Calculated properties

When Ag3Sn (#221) is calculated with G₀W₀@r²SCAN, the lifetime of electrons at 2 eV by G0W0 is 14.9 fs, the inelastic mean free path of electrons at 2 eV by G0W0 is 19.2 nm, the inelastic mean free path of electrons at 5 eV by G0W0 is 4.1 nm, the lifetime of holes at 2 eV by G0W0 is 11.5 fs and the inelastic mean free path of holes at 2 eV by G0W0 is 8.0 nm.